r2SCAN run on Gd2Cu10P7 (#166) finished: volumetric mass density = 6.52 g/cm³, decomposition energy ΔEd (compound minus competing phases) = 54 meV/atom, cohesion energy = 4.15 eV per atom, density of states at the Fermi level = 0.38 per eV per atom
r2SCAN run on YRhH3 (#63), wavelength: 633, thickness: 10 finished: CIELAB b* = 19, metric chroma (C*) = 19, solar-weighted absorptance of a planar surface = 49 %, T_vis (daylight, 10 nm thick film) = 37 %, bandwidth of hyperbolic dispersion = 1.76 eV, polarization contrast in reflectance at 633 nm = 31 points
r2SCAN+rVV10 run on MgZnGeTe3 (#160) finished: total magnetic moment per atom = 0.0 Bohr magnetons per atom
r2SCAN+rVV10 run on hexagonal Bi2Ge2Te5 finished: volumetric mass density = 7.13 g/cm³, decomposition energy ΔEd (compound minus competing phases) = 37 meV/atom, cohesion energy = 3.01 eV per atom; vs measured: density = 7.244 g/cm³ (trigonal, calculated from lattice parameters)
PBEsol, harmonic run on Li2CuSb (#216), element: Sb finished: 1D u_rms (Sb, 298 K, PBEsol) = 0.094 Å
PET-OMAD-S (machine-learned potential) run on TiB2 (#191), in the unit cell of ZrB2 (remark: without LO-TO splitting) finished: highest-frequency Γ mode without LO–TO splitting = 726 cm^-1
PBEsol run on B2 PdCu (#221), ε_[110] = +1%, uniaxial finished: wavenumber of the lowest-lying optical phonon at the Brillouin zone centre (negative if imaginary) = 218.5 cm^-1, dimensionless electron–phonon coupling λel-ph = 0.116, mean free path of electrons at 300 K = 27.21 nm
PBEsol run on GaAlAs2 (#156) finished: unit cell dimension a = 4.011 Å, c-axis length = 6.600 Å, volumetric mass density = 4.452 g/cm³, mean nearest-neighbor separation = 2.460 Å, minimum first-shell coordination distance d_min of Ga = 2.464 Å, distance from Ga to its farthest first-shell neighbor = 2.471 Å
r2SCAN+rVV10 run on 2H-PbI2 finished: total magnetic moment per atom = 0.0 Bohr magnetons per atom
r2SCAN linear response, Monte Carlo run on SrReO3 (#167) finished: T_N (linear response) = 1085 K
r2SCAN run on Zr8Nb3Zn5 (#221), treated as non-magnetic finished: volumetric mass density = 7.26 g/cm³, cohesion energy = 4.64 eV per atom, density of states at the Fermi level = 0.79 per eV per atom
PBEsol run on Ga2BAs3 (#119) finished: wavenumber of the lowest-lying optical phonon at the Brillouin zone centre (negative if imaginary) = 67.98 cm^-1, average κL at 300 K = 26.66 W m-1 K-1, κL perpendicular to c at 300 K = 30.70 W m-1 K-1, average lattice thermal conductivity of the isotopically pure crystal at 300 K = 27.49 W m-1 K-1
r2SCAN+rVV10 run on Sr5Ag6Te2 (#166) finished: transport spin polarization (negative if minority spins dominate) = 0.0 %, root-mean-square band velocity at EF = 7.49 10⁵ m/s, lowest intraband plasma frequency over all polarization directions = 0.53 eV, ρ0λ = 28.9 10⁻¹⁶ Ω m², ρλ figure of merit along the optimum axis = 19.5 10⁻¹⁶ Ω m², resistivity times electron mean free path along the axis where the product is largest = 893.8 10⁻¹⁶ Ω m²
HSE06 run on ZnNi2TeO6 (R3) finished: calculated smallest direct band-gap energy Eg,dir = 3.07 eV
r2SCAN run on CrIr (#194) finished: average volume per atom = 14 Å3/atom
PBEsol run on InAg2Sb (#187) finished: average volume per atom = 22 Å3/atom